DFT results

1. Cu7Al6 [R-3m, No. 166]: PBEsol unit cell volume (hexagonal axes) 514.3 Å³, number of atoms in the cell 39, volume per atom 13.19 Å³
2. TlAgCoBr4 [I-4]: r2SCAN+U+rVV10 unit cell volume (14 atoms) 448.1 Å³
3. BaSnSb2 [I4/mcm, No. 140]: r2SCAN+rVV10 unit cell volume 535.2 Å³, number of atoms in the cell 16, volume per atom 33.45 Å³
4. ordered Mg0.25Zn0.75S [P3m1, No. 156]: PET-OMat-S (machine-learned potential) unit cell volume 167.3 Å³, number of atoms in the cell 8, volume per atom 20.91 Å³